| compound | space group | system | method | result |
|---|---|---|---|---|
| C₁₁H₁₆Ag₄I₄N₄ | P2/c | - | HSE | calculated monolayer bandgap Eg 3.34 eV |
| Ga₂HfBr₆ | P3̄1m | - | HSE | calculated monolayer bandgap Eg 3.20 eV |
| Ba₄InN | Cmcm | - | r2SCAN+rVV10 | calculated monolayer bandgap Eg 0.00 eV |
| Bi₃IrS₆ | P2₁/m | - | r2SCAN+rVV10 | calculated monolayer bandgap Eg 1.04 eV; calculated minimum direct band gap of the monolayer 1.30 eV; calculated single-layer band gap including spin-orbit interaction 0.96 eV |
| MnTe₂ (manganese ditelluride) | P3̄m1 | - | r2SCAN+rVV10 | calculated monolayer bandgap Eg 0.00 eV |
| AgSbCl₆ | C2/m | - | r2SCAN+rVV10 | calculated monolayer bandgap Eg 1.28 eV; calculated minimum direct band gap of the monolayer 1.28 eV; calculated single-layer band gap including spin-orbit interaction 1.27 eV |
| MgGa₂H₂F₆ | P3̄m1 | - | HSE | calculated monolayer bandgap Eg 8.25 eV |
| ZrSe₂ (zirconium diselenide) | P6̄m2 | layer: kind 1 of 3 | HSE | calculated monolayer bandgap Eg 1.52 eV |